DFT results

1. Ga2PAs in Cm: PBEsol hole effective mass m<sub>h</sub>* harmonically averaged over directions 0.189 mₑ
2. Pu2Sc2CBi2 in I4/mmm: r2SCAN enthalpy of formation -0.8 eV per atom
3. trigonal Ti<sub>4</sub>S<sub>2</sub>Se<sub>5</sub>Te in P3m1: rVV10 density of states within about 0.4 eV of the Fermi energy 0.455 states/eV per atom
4. monoclinic CsB<sub>3</sub>O<sub>3</sub>F<sub>2</sub>(OH)<sub>2</sub> in P2<sub>1</sub>/c: r2SCAN energy above the convex hull 0.0 meV per atom, E<sub>coh</sub> per atom 5.47 eV per atom, density 2.80 g/cm^3
5. triclinic NbMoBr<sub>6</sub>Cl<sub>4</sub> in P1: r2SCAN+U+rVV10 enthalpy of formation -0.9 eV per atom
6. Ca2IrRhO6 in C2/m: PBEsol enthalpy of formation -1.8 eV per atom
7. fluorite-type CoSi2 in Fm-3m: rev-vdW-DF2 enthalpy of formation -0.5 eV per atom [measured: formation enthalpy -23.6 kcal/mol (CaF2 type, 298 K)]
8. rhombohedral Cs<sub>2</sub>Pb<sub>2</sub>AsP in R3m: r2SCAN mean atomic volume 37 Å^3/atom
9. trigonal strontium indium tin hydride (SrInSnH) in P3m1: r2SCAN+rVV10 shifted to the HSE06 gap computed absorption threshold measured from the band-gap energy 0.48 eV, direct absorption edge (α = 10 μm⁻¹) 1.83 eV, direct optical absorption coefficient α at λ = 589 nm 26 per μm, ideal solar cell efficiency for a 0.5 μm thick absorber with direct absorption only 16.7 %
10. monoclinic barium silver bismuth sulfide (Ba<sub>2</sub>Ag<sub>5</sub>BiS<sub>6</sub>) in C2/m: r2SCAN G-modulus 21.0 GPa, elastic modulus 56.0 GPa, ν 0.33, density 6.08 g/cm^3, incompressibility K 54.8 GPa, universal anisotropy factor A<sub>U</sub> 0.76
11. Hg3GeO4 in P1: HSE06+D3(BJ) enthalpy of formation -0.8 eV per atom
12. B82-Zr<sub>2</sub>Al, dilute Fe dopant: r2SCAN (remark: it replaces Al; with a chemical potential of -1.16 eV for the replaced atom) solution enthalpy referenced to the pure solute element 0.59 eV
13. RbGd2CuS4 in Cmcm: r2SCAN single-axis rms displacement u<sub>rms</sub> (Rb, 0 K) 0.050 Å, single-axis rms displacement u<sub>rms</sub> (Gd, 0 K) 0.035 Å, single-axis rms displacement u<sub>rms</sub> (Cu, 0 K) 0.051 Å, single-axis rms displacement u<sub>rms</sub> (S, 0 K) 0.052 Å
14. monoclinic Sr<sub>3</sub>UO<sub>2</sub>(TeO<sub>3</sub>)<sub>4</sub> in C2/c: r2SCAN shifted to the HSE06 gap RI at 589 nm (vibration direction 46° from a) 1.85, refractive index (589 nm, 43° from c) 1.91, n<sub>b</sub>(589 nm) 1.92
15. tetragonal Rb<sub>2</sub>MnGeTe<sub>4</sub> in I-42m: r2SCAN+rVV10 mean atomic volume 34 Å^3/atom
16. tetragonal Ta-Ni-Ir-Pt compound TaNiIrPt in I-4m2: r2SCAN computed E<sub>g</sub> (with SOC) 0.00 eV
17. monoclinic strontium ruthenium nitride (Sr<sub>8</sub>Ru<sub>3</sub>N<sub>8</sub>) in C2/m: r2SCAN elastic modulus c<sub>11</sub> 108 GPa, elastic modulus c<sub>12</sub> 38.9 GPa, elastic modulus c<sub>13</sub> 45.6 GPa, elastic modulus c<sub>22</sub> 147 GPa, elastic modulus c<sub>23</sub> 41.9 GPa, elastic modulus c<sub>33</sub> 113 GPa
18. orthorhombic gallium(II) sulfide in Pnnm, under uniaxial strain of +2% in the [100] direction, other dimensions fixed: PBEsol lowest optical phonon frequency at Γ (imaginary shown as negative) 63.66 cm^-1, ⟨ε<sub>∞</sub>⟩ 7.287, mean long-wavelength refractive index 2.700 [measured: unstrained GaS (P63/mmc): refractive index 2.715 (at 633 nm); unstrained GaS (hexagonal, P63/mmc): electronic permittivity 5.3 (along c)]
19. hexagonal Lu-Pd-In compound LuPdIn in P-62m: r2SCAN avg. Bader charge (Lu) 1.63 e, avg. Bader charge (Pd) -1.40 e, avg. Bader charge (In) -0.22 e
20. rhombohedral cadmium cobalt chloride (Cd<sub>3</sub>CoCl<sub>8</sub>) in R-3m: r2SCAN+U+rVV10 electron effective mass in the ab plane 32 mₑ
21. monoclinic manganese neptunium bromide (MnNpBr<sub>5</sub>) in C2/c: r2SCAN+U+rVV10 enthalpy of formation -1.5 eV per atom
22. antifluorite Mg2Ge in Fm-3m: WC enthalpy of formation -0.3 eV per atom [measured: formation enthalpy -115 kJ/mol (CaF2 type (C1), 298 K)]
23. PdInSn in Fmmm: r2SCAN real dielectric function ε<sub>1</sub>(633 nm) -10, absorptive part ε<sub>2</sub> of the complex permittivity for 633 nm light 24
24. monoclinic C<sub>12</sub>H<sub>10</sub>Br<sub>2</sub> in C2/c: r2SCAN+rVV10 bulk/shear modulus ratio 2.13, speed of sound (longitudinal) 3.17 km s⁻¹, S-wave velocity V<sub>S</sub> 1.70 km s⁻¹, average speed of sound 1.90 km s⁻¹, Debye temperature 260 K, minimum lattice thermal conductivity 0.77 W/(m K)